Simulation summary

triclinic LaAg$_2$CuF$_8$ (space group P$\bar{1}$) was studied in DFT (r2SCAN), where its unit cell volume equals 174.0 Å³ and its number of formula units Z equals 1.
Sn4Ge4SeSTe6 (space group Pm) was studied in DFT-PBEsol, where its unit cell volume (16 atoms) equals 431.7 Å³.
Within DFT (r2SCAN), tetragonal CaPtGa$_3$ (space group I4mm) is found to have a volume of the unit cell of 193.0 Å³ and a number of formula units Z of 2.
Within DFT (r2SCAN), TbV4Fe8 (space group I4/mmm) is found to have a volume of the conventional unit cell (26 atoms) of 352.3 Å³.
tetragonal Ce1 Fe9 Si4 (space group I4/mcm) was studied in DFT (r2SCAN), where its unit cell volume equals 740.9 Å³ and its number of formula units Z equals 4.
Within r²SCAN0, BeFeSi (space group I4mm) is found to have a conventional cell volume of 55.69 Å³ and a number of atoms in the cell of 6.
orthorhombic SrAuSn (space group Cmcm) was studied in PET-MAD-S 1.6 (machine-learned potential) (remark: doubtful: it relaxed to a cell whose proportions differ from the given one's by over 8%), where its unit-cell volume equals 342.2 Å³, its number of formula units Z equals 4 and its volume per atom equals 28.52 Å³.
Within DFT (r2SCAN), tetragonal CuInSnSe$_4$ (space group I$\bar{4}$) is found to have a volume of the unit cell of 379.0 Å³ and a number of atoms in the cell of 14.
rhombohedral TlBiTi$_2$O$_6$ (space group R3m) was studied in DFT (r2SCAN), where its volume of the conventional unit cell (hexagonal axes) equals 389.7 Å³ and its number of atoms in the cell equals 30.
Within r²SCAN+U, monoclinic CrV$_2$O$_5$ (space group Cc) is found to have a conventional cell volume (32 atoms) of 325.1 Å³.
Within DFT-PBEsol, orthorhombic ScInN$_2$ (space group Pmm2) is found to have a conventional cell volume of 142.9 Å³, a number of formula units Z of 3 and a volume per atom of 11.91 Å³.
orthorhombic Ti$_{11}$VO$_{24}$ (space group Pmm2) was studied in DFT-PBE, where its volume of the conventional unit cell equals 465.8 Å³, its number of atoms in the cell equals 36 and its volume per atom equals 12.94 Å³.
tetragonal SrTaO$_3$ (space group I4/mcm) was studied in DFT-PBEsol, where its cell volume equals 258.6 Å³ and its number of atoms in the cell equals 20.
monoclinic La$_2$TiO$_5$ (space group P2$_1$/c) was studied in DFT (r2SCAN), where its unit cell volume equals 415.4 Å³ and its number of formula units Z equals 4.
Within EAM (force field), orthorhombic Fe$_2$CoAu (space group Pmmm) is found to have a conventional cell volume of 51.22 Å³ and a number of atoms in the cell of 4.
Within DFT-PBEsol, Al3InGa2As6 (space group P1) is found to have a unit-cell volume of 282.9 Å³ and a number of formula units Z of 1.
Within PET-OMAD-S (machine-learned potential), trigonal Rb$_5$Au$_3$ (space group P3m1) is found to have a cell volume V (8 atoms) of 421.4 Å³.
NH4Mo7S14·3NH3 (space group P3) was studied in r²SCAN+rVV10, where its unit cell volume (Z = 1) equals 581.0 Å³ and its volume per atom equals 15.29 Å³.
tetragonal copper(I) iodide (space group P4/nmm) was studied in r²SCAN+D4, where its unit cell volume equals 106.1 Å³, its number of atoms in the cell equals 4 and its volume per atom equals 26.53 Å³.
rhombohedral YInB$_2$N$_4$ (space group R3m) was studied in DFT-PBEsol, where its volume of the unit cell (hexagonal axes, 24 atoms) equals 266.6 Å³ and its volume per atom equals 11.11 Å³.
Within DFT-PBEsol, orthorhombic Hf$_2$NbN$_3$ (space group Immm) is found to have a volume of the unit cell of 133.6 Å³ and a number of atoms in the cell of 12.
monoclinic Na$_2$CdGe$_2$Se$_6$ (space group Cc) was studied in hybrid DFT (HSE06), where its cell volume equals 1255 Å³ and its number of formula units Z equals 4.
tetragonal ZnHgS$_2$ (space group P$\bar{4}$m2) was studied in SevenNet-0 (machine-learned potential), where its cell volume equals 93.99 Å³ and its number of formula units Z equals 1.
Within DFT-PBEsol, C15 ZrZn2 (space group Fd-3m) is found to have a unit cell volume of 385.6 Å³ and a number of atoms in the cell of 24.